Simulation summary

DFT-r2SCAN predicts that W$_{2}$CoPt (I4/mmm, #139) has a W 5d PDOS at E$_{F}$ (states/eV/W atom) of 0.63, a Co 3d PDOS at E$_{F}$ (states/eV/Co atom) of 0.48 and a Pt 5d PDOS at E$_{F}$ (states/eV/Pt atom) of 0.32. DFT-r2SCAN gives Mg$_{4}$Pd$_{4}$Pt$_{5}$ (I4/m, #87) a Pd 4d PDOS at E$_{F}$ (states/eV/Pd atom) of 0.44 and a Pt 5d PDOS at E$_{F}$ (states/eV/Pt atom) of 0.59. r2SCAN+U+rVV10 predicts that Cs$_{2}$RbNiBr$_{6}$ (P$\bar{3}$m1, #164) has a Ni 3d PDOS at E$_{F}$ (states/eV/Ni atom) of 0.19 and a Br 4p PDOS at E$_{F}$ (states/eV/Br atom) of 0.34. DFT-r2SCAN gives TiCoGe (P-62m) a Ti 3d PDOS at E$_{F}$ (states/eV/Ti atom) of 0.38, a Co 3d PDOS at E$_{F}$ (states/eV/Co atom) of 0.35, a Ge 4s PDOS at E$_{F}$ (states/eV/Ge atom) of 0.008 and a Ge 4p PDOS at E$_{F}$ (states/eV/Ge atom) of 0.099. DFT-r2SCAN gives Nb$_{4}$Co$_{2}$In$_{5}$ (P2/m, #10) a Nb 4d PDOS at E$_{F}$ (states/eV/Nb atom) of 0.58, a Co 3d PDOS at E$_{F}$ (states/eV/Co atom) of 0.36, an In 5s PDOS at E$_{F}$ (states/eV/In atom) of 0.014 and an In 5p PDOS at E$_{F}$ (states/eV/In atom) of 0.11. DFT-r2SCAN predicts that Zr$_{2}$Pd$_{3}$Si$_{4}$ (Cmce, #64) has a Zr 4d PDOS at E$_{F}$ (states/eV/Zr atom) of 0.76, a Pd 4d PDOS at E$_{F}$ (states/eV/Pd atom) of 0.22 and a Si 3p PDOS at E$_{F}$ (states/eV/Si atom) of 0.21. DFT-r2SCAN gives Sc3RuSi3 (Pnma) a Sc 3d PDOS at E$_{F}$ (states/eV/Sc atom) of 0.56, a Ru 4d PDOS at E$_{F}$ (states/eV/Ru atom) of 0.60 and a Si 3p PDOS at E$_{F}$ (states/eV/Si atom) of 0.18. DFT-r2SCAN gives Na$_{4}$LiPa$_{3}$S$_{8}$ (R$\bar{3}$m, #166) a Pa 6d PDOS at E$_{F}$ (states/eV/Pa atom) of 0.60, a Pa 5f PDOS at E$_{F}$ (states/eV/Pa atom) of 1.27 and a S 3p PDOS at E$_{F}$ (states/eV/S atom) of 0.053. DFT-r2SCAN predicts that Ca$_{2}$PtZn$_{6}$ (P$\bar{3}$m1, #164) has a Ca 3d PDOS at E$_{F}$ (states/eV/Ca atom) of 0.46, a Pt 5d PDOS at E$_{F}$ (states/eV/Pt atom) of 0.20 and a Zn 3d PDOS at E$_{F}$ (states/eV/Zn atom) of 0.007. DFT-r2SCAN predicts that Ag$_{2}$MgAlS$_{4}$ (I$\bar{4}$, #82) has an Ag 4d PDOS at E$_{F}$ (states/eV/Ag atom) of 0.56, an Al 3p PDOS at E$_{F}$ (states/eV/Al atom) of 0.031 and a S 3p PDOS at E$_{F}$ (states/eV/S atom) of 0.75. DFT-r2SCAN predicts that ScTiB4 (Immm) has a Sc 3d PDOS at E$_{F}$ (states/eV/Sc atom) of 0.34, a Ti 3d PDOS at E$_{F}$ (states/eV/Ti atom) of 0.61 and a B 2p PDOS at E$_{F}$ (states/eV/B atom) of 0.073. DFT-r2SCAN predicts that Pd$_{9}$InSn$_{2}$ (P4/mmm, #123) has a Pd 4d PDOS at E$_{F}$ (states/eV/Pd atom) of 0.54, an In 5s PDOS at E$_{F}$ (states/eV/In atom) of 0.21, an In 5p PDOS at E$_{F}$ (states/eV/In atom) of 0.19, a Sn 5s PDOS at E$_{F}$ (states/eV/Sn atom) of 0.14 and a Sn 5p PDOS at E$_{F}$ (states/eV/Sn atom) of 0.24. DFT-r2SCAN predicts that SrPt$_{3}$As (P4mm, #99) has a Sr 4d PDOS at E$_{F}$ (states/eV/Sr atom) of 0.32, a Pt 5d PDOS at E$_{F}$ (states/eV/Pt atom) of 0.51, an As 4s PDOS at E$_{F}$ (states/eV/As atom) of 0.065 and an As 4p PDOS at E$_{F}$ (states/eV/As atom) of 0.54. DFT-r2SCAN gives Na4MgIn3 (P-4m2) an In 5s PDOS at E$_{F}$ (states/eV/In atom) of 0.032 and an In 5p PDOS at E$_{F}$ (states/eV/In atom) of 0.58. DFT-r2SCAN gives MnFe3Co4 (Im-3m) a Mn 3d PDOS at E$_{F}$ (states/eV/Mn atom) of 0.21, a Fe 3d PDOS at E$_{F}$ (states/eV/Fe atom) of 0.094 and a Co 3d PDOS at E$_{F}$ (states/eV/Co atom) of 0.076. DFT-r2SCAN predicts that HfPd$_{4}$Au$_{3}$ (P4/mmm, #123) has a Hf 5d PDOS at E$_{F}$ (states/eV/Hf atom) of 0.31, a Pd 4d PDOS at E$_{F}$ (states/eV/Pd atom) of 0.10 and an Au 5d PDOS at E$_{F}$ (states/eV/Au atom) of 0.089. DFT-r2SCAN predicts that La$_{4}$Ir$_{2}$In$_{5}$ (P2/m, #10) has a La 5d PDOS at E$_{F}$ (states/eV/La atom) of 0.56, a La 4f PDOS at E$_{F}$ (states/eV/La atom) of 0.084, an Ir 5d PDOS at E$_{F}$ (states/eV/Ir atom) of 0.31, an In 5s PDOS at E$_{F}$ (states/eV/In atom) of 0.047 and an In 5p PDOS at E$_{F}$ (states/eV/In atom) of 0.51. DFT-r2SCAN predicts that BaAu$_{3}$ (Pmmm, #47) has a Ba 5d PDOS at E$_{F}$ (states/eV/Ba atom) of 0.26 and an Au 5d PDOS at E$_{F}$ (states/eV/Au atom) of 0.042. DFT-r2SCAN predicts that Ba$_{3}$AgAl$_{4}$ (Pmmn, #59) has a Ba 5d PDOS at E$_{F}$ (states/eV/Ba atom) of 0.27, an Ag 4d PDOS at E$_{F}$ (states/eV/Ag atom) of 0.053 and an Al 3p PDOS at E$_{F}$ (states/eV/Al atom) of 0.39. DFT-r2SCAN gives MgNbRu2 (P4/mmm) a Nb 4d PDOS at E$_{F}$ (states/eV/Nb atom) of 0.36 and a Ru 4d PDOS at E$_{F}$ (states/eV/Ru atom) of 0.46. r2SCAN+rVV10 gives Ce$_{2}$PdCuSb$_{4}$ (P$\bar{4}$m2, #115) a Ce 5d PDOS at E$_{F}$ (states/eV/Ce atom) of 0.41, a Ce 4f PDOS at E$_{F}$ (states/eV/Ce atom) of 1.23, a Pd 4d PDOS at E$_{F}$ (states/eV/Pd atom) of 0.28, a Cu 3d PDOS at E$_{F}$ (states/eV/Cu atom) of 0.075, a Sb 5s PDOS at E$_{F}$ (states/eV/Sb atom) of 0.028 and a Sb 5p PDOS at E$_{F}$ (states/eV/Sb atom) of 0.36. DFT-r2SCAN gives Y$_{7}$NiSe$_{5}$ (Cmcm, #63) an Y 4d PDOS at E$_{F}$ (states/eV/Y atom) of 0.72, a Ni 3d PDOS at E$_{F}$ (states/eV/Ni atom) of 0.43 and a Se 4p PDOS at E$_{F}$ (states/eV/Se atom) of 0.071. DFT-r2SCAN gives MgCuSn$_{2}$P$_{4}$ (I$\bar{4}$, #82) a Cu 3d PDOS at E$_{F}$ (states/eV/Cu atom) of 0.62, a Sn 5s PDOS at E$_{F}$ (states/eV/Sn atom) of 0.011, a Sn 5p PDOS at E$_{F}$ (states/eV/Sn atom) of 0.081 and a P 3p PDOS at E$_{F}$ (states/eV/P atom) of 0.63. DFT-r2SCAN predicts that YbFe$_{2}$Si$_{2}$ (I4/mmm, #139) has an Yb 5d PDOS at E$_{F}$ (states/eV/Yb atom) of 0.28, an Yb 4f PDOS at E$_{F}$ (states/eV/Yb atom) of 2.55, a Fe 3d PDOS at E$_{F}$ (states/eV/Fe atom) of 0.48 and a Si 3p PDOS at E$_{F}$ (states/eV/Si atom) of 0.22. DFT-r2SCAN predicts that Cu$_{2}$InTeS$_{2}$ (Cc, #9) has a Cu 3d PDOS at E$_{F}$ (states/eV/Cu atom) of 0.54, an In 5s PDOS at E$_{F}$ (states/eV/In atom) of 0.016, an In 5p PDOS at E$_{F}$ (states/eV/In atom) of 0.058, a Te 5s PDOS at E$_{F}$ (states/eV/Te atom) of 0.010, a Te 5p PDOS at E$_{F}$ (states/eV/Te atom) of 0.98 and a S 3p PDOS at E$_{F}$ (states/eV/S atom) of 0.37. DFT-r2SCAN predicts that Mg$_{4}$PdAg$_{2}$In (R$\bar{3}$m, #166) has a Pd 4d PDOS at E$_{F}$ (states/eV/Pd atom) of 0.12, an Ag 4d PDOS at E$_{F}$ (states/eV/Ag atom) of 0.032, an In 5s PDOS at E$_{F}$ (states/eV/In atom) of 0.068 and an In 5p PDOS at E$_{F}$ (states/eV/In atom) of 0.52. DFT-r2SCAN predicts that BaIr$_{2}$Ge$_{2}$ (P2$_{1}$/c, #14) has a Ba 5d PDOS at E$_{F}$ (states/eV/Ba atom) of 0.31, an Ir 5d PDOS at E$_{F}$ (states/eV/Ir atom) of 0.34, a Ge 4s PDOS at E$_{F}$ (states/eV/Ge atom) of 0.033 and a Ge 4p PDOS at E$_{F}$ (states/eV/Ge atom) of 0.22. DFT-r2SCAN predicts that Sr3In (P4/mmm) has a Sr 4d PDOS at E$_{F}$ (states/eV/Sr atom) of 0.58, an In 5s PDOS at E$_{F}$ (states/eV/In atom) of 0.045 and an In 5p PDOS at E$_{F}$ (states/eV/In atom) of 0.61. DFT-r2SCAN gives LaNi$_{4}$Si (Cmmm, #65) a La 5d PDOS at E$_{F}$ (states/eV/La atom) of 0.51, a La 4f PDOS at E$_{F}$ (states/eV/La atom) of 0.056, a Ni 3d PDOS at E$_{F}$ (states/eV/Ni atom) of 0.56 and a Si 3p PDOS at E$_{F}$ (states/eV/Si atom) of 0.40. r2SCAN+rVV10 gives Sr$_{2}$Co$_{3}$ (P$\bar{3}$m1, #164) a Sr 4d PDOS at E$_{F}$ (states/eV/Sr atom) of 0.55 and a Co 3d PDOS at E$_{F}$ (states/eV/Co atom) of 0.36. DFT-r2SCAN predicts that RhIn3 (Pnma) has a Rh 4d PDOS at E$_{F}$ (states/eV/Rh atom) of 0.45, an In 5s PDOS at E$_{F}$ (states/eV/In atom) of 0.069 and an In 5p PDOS at E$_{F}$ (states/eV/In atom) of 0.29. DFT-r2SCAN predicts that Mo2Co3Ir3 (Pm) has a Mo 4d PDOS at E$_{F}$ (states/eV/Mo atom) of 0.47, a Co 3d PDOS at E$_{F}$ (states/eV/Co atom) of 0.55 and an Ir 5d PDOS at E$_{F}$ (states/eV/Ir atom) of 0.41.